| formula | functional | result |
|---|---|---|
| In0.4375Al0.5625P/Al0.875Ga0.125As on GaAs(001) | HSE06 + spin-orbit coupling | barrier height for holes going from In$_{0.4375}$Al$_{0.5625}$P to Al$_{0.875}$Ga$_{0.125}$As -0.327 eV; calculated E$_g$(In$_{0.4375}$Al$_{0.5625}$P) 2.177 eV; calculated E$_g$(Al$_{0.875}$Ga$_{0.125}$As) 1.965 eV |
| InAs/CdSe heterojunction, strained to GaSb (110) | HSE06 + spin-orbit coupling | barrier height for holes going from InAs to CdSe 0.825 eV; calculated E$_g$(InAs) 0.253 eV; calculated E$_g$(CdSe) 1.389 eV |
| GaAs/In$_{0.1875}$Al$_{0.8125}$As$_{0.5}$P$_{0.5}$ heterojunction, strained to GaAs (001) | HSE06 + spin-orbit coupling | barrier height for holes going from GaAs to In$_{0.1875}$Al$_{0.8125}$As$_{0.5}$P$_{0.5}$ 0.685 eV; calculated E$_g$(GaAs) 1.304 eV; calculated E$_g$(In$_{0.1875}$Al$_{0.8125}$As$_{0.5}$P$_{0.5}$) 2.020 eV |
| GaSb/Cd$_{0.25}$Zn$_{0.75}$Te heterojunction, strained to GaSb (110) | HSE06 + spin-orbit coupling | barrier height for holes going from GaSb to Cd0.25Zn0.75Te 0.695 eV; calculated E$_g$(GaSb) 0.593 eV; calculated E$_g$(Cd0.25Zn0.75Te) 1.73 eV |
| Al$_{0.5625}$In$_{0.4375}$P/In$_{0.25}$Ga$_{0.75}$As$_{0.4375}$P$_{0.5625}$ heterojunction, strained to GaAs (001) | HSE06 + spin-orbit coupling | barrier height for holes going from Al0.5625In0.4375P to In0.25Ga0.75As0.4375P0.5625 -0.570 eV; calculated E$_g$(Al0.5625In0.4375P) 2.177 eV; calculated E$_g$(In$_{0.25}$Ga$_{0.75}$As$_{0.4375}$P$_{0.5625}$) 1.598 eV |
| Ge$_{0.90625}$Si$_{0.09375}$/GaAs heterojunction, strained to GaAs (110) | HSE06 + spin-orbit coupling | barrier height for holes going from Ge0.90625Si0.09375 to GaAs 0.533 eV; calculated E$_g$(Ge0.90625Si0.09375) 0.745 eV; calculated E$_g$(GaAs) 1.304 eV |
| PbTi$_{0.75}$Hf$_{0.25}$O$_3$/BaTiO$_3$ heterojunction, strained to BaTiO$_3$ (001) | a dielectric-dependent hybrid + spin-orbit coupling | barrier height for holes going from PbTi0.75Hf0.25O3 to BaTiO3 0.715 eV; calculated E$_g$(PbTi0.75Hf0.25O3) 2.496 eV; calculated E$_g$(BaTiO$_3$) 3.187 eV |
| SrGeO$_3$/SrTi$_{0.25}$Sn$_{0.75}$O$_3$ heterojunction, strained to SrTiO$_3$ (001) | a dielectric-dependent hybrid + spin-orbit coupling | barrier height for holes going from SrGeO3 to SrTi0.25Sn0.75O3 0.617 eV; calculated E$_g$(SrGeO$_3$) 2.206 eV; calculated E$_g$(SrTi0.25Sn0.75O3) 5.517 eV |